Computed values

Q: What does GGA-PBEsol give for CoRuSi2 in P4/mmm?
A: The volume of the conventional unit cell (Z = 1) is 45.65 Å³.

Task: estimate the OFR2 result for 3C-silver.
Answer: volume of the conventional unit cell (4 atoms) 67.24 Å³

Task: estimate the CHGNet 0.3.0 (machine-learned potential) result for Ti2ZrSr3O9 in P4/mmm.
Answer: volume of the conventional unit cell (15 atoms) 197.5 Å³

Task: estimate the r2SCAN+rVV10 result for wurtzite cadmium sulfide.
Answer: volume of the conventional unit cell 100.2 Å³, number of formula units Z 2 and volume per atom 25.05 Å³